{"formula": "K2TiTeO6", "sg": "R3", "xc": "derived from HSE06, and from the study of self-trapping (r2SCAN, with the carrier's self-interaction removed), with any spin-orbit correction", "theoretical electron polaron level relative to the valence band maximum, with any spin-orbit correction to Eg [eV]": 3.07}
{"formula": "wolframite-type magnesium tungsten oxide", "sg": "P2/c", "xc": "derived from HSE06, and from the study of self-trapping (r2SCAN, with the carrier's self-interaction removed), with any spin-orbit correction", "theoretical electron polaron level relative to the valence band maximum, with any spin-orbit correction to Eg [eV]": 3.62}